W2NbGe2Si4 [C2/m]
functional: r²SCAN
cell volume: 257.7 Å³
number of formula units Z: 2
volume per atom: 14.32 Å³

BaSO₄ (barium sulfate) [I4₁/amd]
functional: r²SCAN
conventional cell volume (Z = 4): 346.1 Å³
volume per atom: 14.42 Å³

MgO [Fm-3m]
functional: r²SCAN
unit cell volume: 73.82 Å³
number of atoms in the cell: 8

As₄SiSnZn₂ [I4̄2m]
functional: HISS
cell volume: 367.9 Å³
number of formula units Z: 2

C₄Nb₂TaV [Pmm2]
functional: HSE06
conventional cell volume: 84.17 Å³
number of atoms in the cell: 8
volume per atom: 10.52 Å³

Br₄GaSc [C2/m]
functional: r²SCAN+rVV10
unit-cell volume (12 atoms): 365.4 Å³

CsIrTe₂ [P6₃/mmc]
functional: LDA
cell volume: 230.1 Å³
number of atoms in the cell: 8

Co2Si [Fm-3m]
functional: r²SCAN
volume of the unit cell: 142.2 Å³
number of formula units Z: 4
volume per atom: 11.85 Å³

Al₂As₆Ga₃In [P31m]
functional: r²SCAN
unit cell volume: 284.0 Å³
number of atoms in the cell: 12

AlAu₂ [C2/m]
functional: HISS
remark: doubtful: it relaxed to a cell whose proportions differ from the given one's by over 8%
volume of the unit cell (12 atoms): 201.0 Å³
volume per atom: 16.75 Å³

Cu₂O₄SnZn [P2/c]
functional: HSE06
volume of the unit cell (16 atoms): 200.2 Å³

AsBaMoO₆ [P3̄1c]
functional: PET-OMat-S (machine-learned potential)
unit cell volume (Z = 2): 272.5 Å³

rhombohedral germanium monotelluride
functional: RPBE
unit cell volume (hexagonal axes): 176.2 Å³
number of formula units Z: 3
volume per atom: 29.36 Å³

EuI₃O₉ [P2₁/c]
functional: r²SCAN
unit cell volume (52 atoms): 788.3 Å³

AlGa₃In₂Se₆ [Cm]
functional: r²SCAN+D3(BJ)
unit-cell volume: 633.1 Å³
number of formula units Z: 2

HfO₆SnSr₂ [Fm3̄m]
functional: PBE
unit cell volume (40 atoms): 562.3 Å³

B₂Cr₅Si [I4/mcm]
functional: PBEsol
volume of the conventional unit cell: 314.4 Å³
number of atoms in the cell: 32
volume per atom: 9.825 Å³

Cd₇GeHg₁₆Mg₈S₃₂ [I4̄2m]
functional: HSEsol
unit cell volume: 3107 Å³
number of atoms in the cell: 128

MoNb₂V₃ [R3̄m]
functional: r²SCAN
volume of the unit cell (hexagonal axes): 280.8 Å³
number of formula units Z: 3

Ba2SnTiO6 [Fm-3m]
functional: RPBE
cell volume V: 567.3 Å³
number of atoms in the cell: 40
volume per atom: 14.18 Å³

Ga6Sb3Se2S [C2/m]
functional: HSE06
unit cell volume: 518.5 Å³
number of atoms in the cell: 24
volume per atom: 21.60 Å³

HfPTe [Immm]
functional: r²SCAN
unit-cell volume: 272.0 Å³
number of atoms in the cell: 12

AgSrAs [P4/nmm]
functional: PBEsol
unit-cell volume (6 atoms): 141.8 Å³

CdHg₂MgSTe₃ [Pmm2]
functional: PET-OMat-S (machine-learned potential)
volume of the conventional unit cell: 264.1 Å³
number of formula units Z: 1

Fe₄Pd₁₅Sn [P4/mmm]
functional: r²SCAN
volume of the conventional unit cell (Z = 1): 294.4 Å³

NiO₄Tb₂ [Cmce]
functional: PBE+U
conventional cell volume: 350.0 Å³
number of atoms in the cell: 28
volume per atom: 12.50 Å³

CuF₆Nb [P3̄1c]
functional: r²SCAN
unit cell volume: 217.3 Å³
number of formula units Z: 2

P4SO7 [P-1]
functional: rev-vdW-DF2
unit cell volume: 362.2 Å³
number of formula units Z: 2

YNbCo [P-62m]
functional: r²SCAN
volume of the unit cell (Z = 3): 171.1 Å³
volume per atom: 19.01 Å³

CrNi [P4/mmm]
functional: PBE
unit cell volume: 22.96 Å³
number of formula units Z: 1

infinite-layer FeO₂Sr
functional: r²SCAN+rVV10
unit-cell volume (Z = 1): 54.24 Å³
volume per atom: 13.56 Å³

CaS₄Sb₂ [R3̄m]
functional: PBEsol+D3
cell volume (hexagonal axes): 485.6 Å³
number of formula units Z: 3